Calculated properties

According to DFT (r2SCAN), the (10-13) surface of Ti4PN3 (space group P63/mmc) has a surface energy per unit area of 2.02 J m⁻².

At the r²SCAN+rVV10 level, PuSb (plutonium antimonide) (space group Fm-3m, no. 225) (remark: metallic, and in good metals electrons carry most of the heat) shows a B/G of 1.80, a speed of sound (longitudinal) of 3.18 km/s, a transverse acoustic velocity of 1.80 km/s, an average speed of sound of 2.00 km/s, a Debye temperature of 188 K and a minimum lattice thermal conductivity κ_min of 0.38 W/m·K.

At the r²SCAN+rVV10 level, BiCl8K5 (space group I-4, no. 82) shows an E_f of -2.00 eV/atom.

According to r²SCAN+rVV10 with HSE06 band edges, MnAs(10-10) deposited on cubic ZnS(100) (remark: this method failed a lab check: a barrier's change between two metals on one substrate) has an n-type Schottky barrier height of 1.70 eV and a p-type Schottky barrier height of 1.71 eV.

According to r²SCAN+rVV10, Br8Cs3PbTl3 (space group R-3m, no. 166) has an E_f of -1.37 eV/atom.

At the DFT (r2SCAN) level, ordered Sr3Al2As2.5P1.5 (space group P1, no. 1) shows a density ρ of 3.876 g/cc, a ⟨dNN⟩ of 2.639 Å, a cell length a of 6.779 Å, a lattice parameter b of 8.476 Å, a cell length c of 8.491 Å and an average distance from P to its 2 nearest neighbors of 2.401 Å.

At the hybrid DFT (HSE06) level, BaH6Mg2 (space group P4/mmm, no. 123) shows a softest optical mode frequency at q = 0 (negative if unstable) of 151.6 cm-1.

At the hybrid DFT (HSE06) level, LiTl2IrO6 (space group C2/m) shows a calculated band gap in one spin channel of 0.97 eV.